Calculated properties

[r2SCAN with HSE06 band edges] KNa2BO3 (space group Pmmn), B-site Si (Si_B): transition level ε(+/0) measured from the VBM = 2.34 eV, transition level ε(+/0) measured down from the CBM = 2.33 eV, transition level ε(0/-) measured from the VBM = 3.94 eV, transition level ε(0/-) measured down from the CBM = 0.74 eV
[r2SCAN+U] Mg2MnTaO6 (space group P1): computed bandgap = 1.14 eV
[HSE06 + SOC] monoclinic ZnAs2: thermopower S (undoped, best-conducting direction, 600 K) = -3 μV/K, thermopower S (undoped, best-conducting direction, 900 K) = -14 μV/K, thermopower S at 600 K (undoped, direction of second-highest electrical conductivity) = -318 μV/K, thermopower S at 900 K (undoped, direction of second-highest electrical conductivity) = -164 μV/K, intrinsic thermopower along the third most conductive direction at 600 K = -739 μV/K, intrinsic thermopower along the third most conductive direction at 900 K = -472 μV/K
[r2SCAN + SOC] Na5SrCl7 (space group Cmcm): spin splitting of the valence band = 0.00 meV, valence-band spin-splitting coefficient α = 0.00 eV Å, SOC-induced conduction-band spin splitting = 0.00 meV, k-linear conduction-band spin-splitting coefficient = 0.00 eV Å
[r2SCAN+rVV10] Sr8As5Cl (space group I-4): chlorine electric field gradient (Vzz) = 0.05 ×10²¹ V/m², asymmetry parameter η of the Cl EFG tensor = 0.00, magnitude of CQ(Cl) = 0.099 MHz, highest Cl NQR frequency = 0.049 MHz
[r2SCAN+U] CeNdO2Cl2 (space group P4mm) (remark: 4f levels left out): distance to the convex hull = 0.0 meV per atom, mass per unit volume = 5.68 g/cc, net magnetic moment excluding Nd 4f moments = 1 μB per formula unit
[r2SCAN+rVV10] film of Si3Ge(210) [diamond structure (310)] on MnO2(100): ideal work of separation = 2.55 J/m2, minimum atom–atom distance between film and substrate = 1.63 Å, interfacial dipole = -2.00 eV
[r2SCAN+rVV10 with HSE06 band edges] InSbS3 (space group Pnma), F on S's site, site 4c at 0.31 0.25 0.21 (remark: further charges may be stable): ZPL (h⁺ capture at q = -1) = 1.59 eV, reorganization energy for hole capture by the q = -1 defect = 0.66 eV, average phonon energy ⟨ħω⟩ for hole trapping at a defect of charge -1 = 17 meV, HR factor S, lower limit (h⁺ capture, charge state -1) = 39.6, classical energy barrier for hole capture by multiphonon emission at charge -1 = 0.33 eV, luminescence peak if a centre of charge -1 captures a hole radiatively = 0.93 eV